Pb7SnTe8 [Fm-3m], electrons / r2SCAN+SOC (remark: The undoped crystal's own electrons and holes change the coefficient by 10 μV/K or more up to 10¹⁸ per cm³ at 300 K, up to 10¹⁹ at 600 K and up to 10¹⁹ at 900 K, and the second set's often at heavier doping and lower temperature too. Those values hang on the overlap, and on giving electrons and holes the same relaxation time. r2SCAN can close a real gap. HSE06 gives these bands no gap) / Seebeck coefficient at 600 K (doping 1e+18 per cm³): -59 μV/K / Seebeck coefficient at 600 K (doping 1e+19 per cm³): -122 μV/K / Seebeck coefficient at 600 K (doping 1e+20 per cm³): -88 μV/K